DFT results

| compound | space group | functional | remark | result |
|---|---|---|---|---|
| Li8Sn | I4/mmm | OFR2 | doubtful: the cell isn't fully relaxed | unit-cell volume 330.8 Å³; number of formula units Z 2 |
| Si2C3 | C2/m | PBEsol+D3(BJ) | - | conventional cell volume 196.5 Å³; number of atoms in the cell 20; volume per atom 9.824 Å³ |